Within PET-OMAD-S (machine-learned potential), Ba$_{2}$ZrGeO$_{6}$ (space group Fm$\bar{3}$m) is found to have a lowest optical phonon frequency at Γ (imaginary shown as negative) of 122.4 cm^-1, an orientation-averaged linear thermal expansion coefficient α$_{L}$(300 K) of 8.945 ×10⁻⁶ K⁻¹, an overall Grueneisen parameter (T = 300 K) of 1.689, a C$_{p}$ at 300 K of 207.0 J/(mol K) and a S_298.15 of 220.0 J/(mol K).
Within r²SCAN, CaCuO$_{2}$ (space group Cmcm) is found to have a vibrational entropy S$_{vib}$ at T = 100 K of 19.6 J/(mol K), a vibrational entropy S$_{vib}$ at T = 200 K of 56.0 J/(mol K), a vibrational entropy S$_{vib}$ at T = 298 K of 86.0 J/(mol K), a vibrational entropy S$_{vib}$ at T = 600 K of 148.4 J/(mol K) and a vibrational entropy S$_{vib}$ at T = 1000 K of 197.6 J/(mol K).
RuAu (space group Fddd) was studied in PBEsol+DMFT, where its coefficient of the T-linear term in the electronic heat capacity equals 6.210 mJ/(mol K²).
SrAgCu2F8 (space group I-4) was studied in r²SCAN, where its energy above the hull (EAH) equals 105 meV atom⁻¹, its atomisation energy per atom equals 3.84 eV atom⁻¹, its DOS(E$_{F}$) equals 0.46 per eV per atom, its γ$_{band}$ equals 13.0 mJ/(mol K²) and its volumetric mass density equals 5.08 g/cc.
Within r²SCAN, La$_{2}$Pd$_{4}$Sb$_{3}$P (space group P$\bar{4}$m2) is found to have an energy above the hull (EAH) of 46 meV atom⁻¹, an atomisation energy per atom of 4.48 eV atom⁻¹, a DOS(E$_{F}$) of 0.33 per eV per atom, a γ$_{band}$ of 7.7 mJ/(mol K²), a volumetric mass density of 8.36 g/cc and a formation energy E$_{f}$ calculated with spin–orbit coupling (SOC) of -0.949 eV atom⁻¹.
MgZr$_{3}$N$_{4}$ (space group I4/mmm) was studied in r²SCAN, where its vibrational entropy S$_{vib}$ at T = 50 K equals 4.0 J/(mol K), its vibrational entropy S$_{vib}$ at T = 100 K equals 24.0 J/(mol K), its vibrational entropy S$_{vib}$ at T = 200 K equals 83.2 J/(mol K), its vibrational entropy S$_{vib}$ at T = 298 K equals 137.6 J/(mol K), its vibrational entropy S$_{vib}$ at T = 600 K equals 259.2 J/(mol K) and its vibrational entropy S$_{vib}$ at T = 1000 K equals 356.8 J/(mol K).
Within r²SCAN, Zn2Ge3O8 (space group P4332) is found to have a vibrational entropy S$_{vib}$ at T = 50 K of 9 J/(mol K), a vibrational entropy S$_{vib}$ at T = 100 K of 44 J/(mol K), a vibrational entropy S$_{vib}$ at T = 200 K of 131 J/(mol K), a vibrational entropy S$_{vib}$ at T = 298 K of 213 J/(mol K), a vibrational entropy S$_{vib}$ at T = 600 K of 400 J/(mol K) and a vibrational entropy S$_{vib}$ at T = 1000 K of 556 J/(mol K).
Within r²SCAN, MnAgZn$_{2}$ (space group Fm$\bar{3}$m) is found to have an energy above the hull (EAH) of 47 meV atom⁻¹, an atomisation energy per atom of 2.29 eV atom⁻¹, a DOS(E$_{F}$) of 0.33 per eV per atom, a γ$_{band}$ of 3.08 mJ/(mol K²) and a volumetric mass density of 8.17 g/cc.
Within r²SCAN, Cu$_{2}$O$_{3}$ (space group Ia$\bar{3}$) is found to have an energy above the hull (EAH) of 92 meV atom⁻¹, an atomisation energy per atom of 3.80 eV atom⁻¹, a DOS(E$_{F}$) of 0.47 per eV per atom, a γ$_{band}$ of 5.50 mJ/(mol K²) and a volumetric mass density of 5.96 g/cc.
Within PBEsol+DMFT, Ca$_{6}$NiSb$_{2}$(10$\bar{1}$0) surface (space group P$\bar{6}$2m) (7.1 Å thick film) is found to have a coefficient of the T-linear term in the electronic heat capacity of 5.049 mJ/(mol K²).
A15 Nb$_{3}$Pt (space group Pm$\bar{3}$n) was studied in PBEsol, where its lowest optical phonon frequency at Γ (imaginary shown as negative) equals 67.74 cm^-1, its orientation-averaged linear thermal expansion coefficient α$_{L}$(300 K) equals 6.348 ×10⁻⁶ K⁻¹, its overall Grueneisen parameter (T = 300 K) equals 1.767, its C$_{p}$ at 300 K equals 99.32 J/(mol K) and its S_298.15 equals 144.16 J/(mol K).
Within r²SCAN, BaCaAg$_{17}$ (space group R3m) is found to have an energy above the hull (EAH) of 13 meV atom⁻¹, an atomisation energy per atom of 2.88 eV atom⁻¹, a DOS(E$_{F}$) of 0.25 per eV per atom, a γ$_{band}$ of 11.2 mJ/(mol K²) and a volumetric mass density of 8.76 g/cc.